| formula | space group | system | theory | εzz (z normal to the (0001) plane) [%] |
|---|---|---|---|---|
| NiB4 | R-3m | (0001) biaxial strain, ε = +0.8% | DFT (r2SCAN) | -0.486 |
| Zn3Cd4S5Te2 | R3m | (0001) biaxial strain, ε = -1% | DFT (r2SCAN) | 0.708 |